Simulation summary

HSE06+D3 predicts that IrSi4O10 (P4/ncc, tetragonal) has a unit cell volume (Z = 4) of 847.0 Å³.
GGA-PBEsol gives W2CrMo (P4/mmm, tetragonal) a conventional cell volume (Z = 1) of 58.14 Å³.
PET-OMat-S (machine-learned potential) predicts that LaPt2Ga2 (P4/nmm, tetragonal) has a cell volume V (10 atoms) of 199.0 Å³.
r²SCAN gives PtSnS (Pca21, orthorhombic) a cell volume of 233.9 Å³ and a number of atoms in the cell of 12.